Simulation summary

Within MACE-MPA-0 (machine-learned potential), InGa4PSb4 (I-4) is found to have a modulus of rigidity (Hill average) of 25.63 GPa, a Hill Young's modulus E_H of 65.53 GPa, a C11 of 77.63 GPa, a C12 of 31.89 GPa, a C13 of 39.04 GPa and a C33 of 68.89 GPa. V3Cu (Cmmm) was studied in PET-OMAD-S (machine-learned potential), where its modulus of rigidity (Hill average) equals 53.43 GPa, its Hill Young's modulus E_H equals 145.2 GPa, its ν (Hill average) equals 0.359, its polycrystalline longitudinal sound velocity equals 5.810 km/s, its v_t (polycrystal) equals 2.724 km/s and its Debye characteristic temperature from elastic data equals 393.6 K. ordered In0.4Al0.6P0.6Sb0.4 (R3m) was studied in PET-OMAD-S (machine-learned potential), where its modulus of rigidity (Hill average) equals 26.31 GPa, its Hill Young's modulus E_H equals 68.95 GPa, its C11 equals 97.59 GPa, its C12 equals 43.67 GPa, its C13 equals 35.21 GPa and its C33 equals 122.3 GPa. Co2PdPt2 (C2/m) was studied in EAM (force field), where its modulus of rigidity (Hill average) equals 65.86 GPa, its Hill Young's modulus E_H equals 181.1 GPa, its ν (Hill average) equals 0.375, its polycrystalline longitudinal sound velocity equals 4.625 km/s, its v_t (polycrystal) equals 2.069 km/s and its Debye characteristic temperature from elastic data equals 293.6 K. Within SevenNet-l3i5 (machine-learned potential), SrNiGa3 (I4mm) is found to have a modulus of rigidity (Hill average) of 21.48 GPa, a Hill Young's modulus E_H of 57.57 GPa, a C11 of 85.35 GPa, a C12 of 33.31 GPa, a C13 of 53.28 GPa and a C33 of 99.97 GPa. Within PET-OMat-S (machine-learned potential), HfPd2Au (I4/mmm) is found to have a modulus of rigidity (Hill average) of 68.49 GPa, a Hill Young's modulus E_H of 181.2 GPa, a C11 of 229.5 GPa, a C12 of 151.3 GPa, a C13 of 133.1 GPa and a C33 of 238.8 GPa. Within PET-OMat-S (machine-learned potential), BaIr2BAs (I4mm) is found to have a modulus of rigidity (Hill average) of 50.50 GPa, a Hill Young's modulus E_H of 125.5 GPa, a C11 of 223.6 GPa, a C12 of 79.85 GPa, a C13 of 40.66 GPa and a C33 of 77.22 GPa. TaNbMoP3 (R3) was studied in PET-OMAD-S (machine-learned potential), where its modulus of rigidity (Hill average) equals 109.1 GPa, its Hill Young's modulus E_H equals 275.8 GPa, its C11 equals 264.8 GPa, its C12 equals 118.0 GPa, its C13 equals 163.8 GPa and its C33 equals 392.2 GPa.